compound & theory & remark & result \\
\hline
Cmce BaSiN$_{2}$(010) with a Fm$\bar{3}$m Al(110) overlayer & r2SCAN+rVV10 with HSE06 band edges & this method failed a lab check: a barrier's change between two metals on one substrate & Schottky barrier to the conduction band 1.44 eV; Schottky barrier to the valence band 2.70 eV \\
diamond(110) contacted by YSi & r2SCAN with HSE06 band edges & this method failed its lab check & Schottky barrier to the conduction band 4.11 eV; Schottky barrier to the valence band 1.19 eV \\
Fm-3m Pt(100) on P21/c NdS2(010), fit 3 & r2SCAN+rVV10 with HSE06 band edges & this method failed a lab check: a barrier's change between two metals on one substrate; 4f levels left out & Schottky barrier to the conduction band 0.0754 eV; Schottky barrier to the valence band 0.941 eV \\
BeTe(001) contacted by NbB$_{2}$ & r2SCAN with HSE06 band edges & this method failed a lab check: a barrier's change between two contacts on one III–V crystal; this method failed a lab check: a barrier's change between two nitrides or other such compounds on Si or Ge & Schottky barrier to the conduction band 1.82 eV; Schottky barrier to the valence band 0.59 eV \\
Ru(0001) on LiF(001) (rock salt structure) & r2SCAN+rVV10 with HSE06 band edges & - & Schottky barrier to the conduction band 6.69 eV \\
P63/mmc Nb2GaC(0001) on Pmn21 Cu2MgSiSe4(110) & r2SCAN+rVV10 with HSE06 band edges & this method failed a lab check: a barrier's change between two metals on one substrate & Schottky barrier to the conduction band 0.70 eV; Schottky barrier to the valence band 1.41 eV \\
Pmc2$_{1}$ AlInN$_{2}$(100) [wurtzite (11-20)] with a P$\bar{3}$m1 ZrTe$_{2}$(0001) overlayer, fit 3 & r2SCAN+rVV10 with HSE06 band edges & this method failed a lab check: a barrier's change between two metals on one substrate & Schottky barrier to the conduction band 1.75 eV; Schottky barrier to the valence band 0.767 eV \\
AlN(000$\bar{1}$) contacted by TiS & r2SCAN with HSE06 band edges & this method failed its lab check & Schottky barrier to the conduction band 0.55 eV; Schottky barrier to the valence band 5.06 eV \\